[GGA-PBEsol] hafnium titanium selenide (HfTiSe4) (space group P-4m2, no. 115): unit cell volume (6 atoms) = 130.8 Å³, volume per atom = 21.81 Å³
[vdW-DF-cx] scheelite SrWO4 (space group I41/a): cell volume V (24 atoms) = 349.0 Å³
[r²SCAN] La4Al (space group I4/m): unit-cell volume = 317.9 Å³, number of formula units Z = 2
[GGA-PBEsol] Y2NbVSe8 (space group I-4): volume of the unit cell = 594.6 Å³, number of formula units Z = 2
[rev-vdW-DF2] SnCd3Se3Te (space group Pmmm): volume of the conventional unit cell = 203.9 Å³, number of atoms in the cell = 8
[r²SCAN] V4Co5 (space group I4/mmm): cell volume = 203.2 Å³, number of formula units Z = 2
[r²SCAN] intermetallic V6Cu3Ag (space group Amm2, no. 38): unit cell volume = 263.2 Å³, number of atoms in the cell = 20
[r2SCAN+rVV10] BiGeTe2 (space group P-3m1, no. 164): volume of the conventional unit cell = 265.0 Å³, number of formula units Z = 2
[r²SCAN] SrCaS2 (space group R-3m): cell volume (hexagonal axes) = 303.5 Å³, number of atoms in the cell = 12, volume per atom = 25.29 Å³
[GGA-PBEsol] intermetallic PtPdZn (space group I4mm, no. 107): unit cell volume = 84.62 Å³, number of formula units Z = 2
[GGA-PBEsol] Li3Au3H4F2 (space group Cm, no. 8): cell volume = 265.3 Å³, number of formula units Z = 2, volume per atom = 11.06 Å³
[r²SCAN] CdZn3S2Se2 (space group Cmm2, no. 35): unit-cell volume = 358.0 Å³, number of formula units Z = 2, volume per atom = 22.38 Å³
[HSE] magnesium palladium antimonide (MgPd2Sb) (space group Immm, no. 71): unit cell volume (Z = 2) = 136.2 Å³
[HSE] Mg6HgS6Se (space group R3m, no. 160): cell volume V (hexagonal axes, 42 atoms) = 993.3 Å³, volume per atom = 23.65 Å³
[r²SCAN] beryllium zinc telluride (BeZnTe2) (space group I-42d, no. 122): unit cell volume (Z = 4) = 407.1 Å³
[r²SCAN] yttrium gold germanide (Y3Au2Ge4) (space group C2/m, no. 12): conventional cell volume = 383.3 Å³, number of formula units Z = 2, volume per atom = 21.30 Å³